r2SCAN predicts that Th2PbC (R-3m, rhombohedral) has a distance between the nearest thorium and carbon atoms of 2.60 Å and a distance between the nearest thorium and lead atoms of 3.49 Å.
r2SCAN predicts that ZrCo4In (F-43m, cubic) has a dNN(Co–Co) of 2.43 Å, a distance between the nearest cobalt and indium atoms of 2.88 Å and a distance between the nearest zirconium and cobalt atoms of 2.88 Å.
r2SCAN predicts that MgGaSb (Pnma) has a distance between the nearest gallium and antimony atoms of 2.88 Å and a distance between the nearest magnesium and antimony atoms of 2.88 Å.
r2SCAN gives SrCo2Zn3 (P6/mmm, hexagonal) a distance between the nearest cobalt and zinc atoms of 2.51 Å and a distance between the nearest strontium and cobalt atoms of 3.20 Å.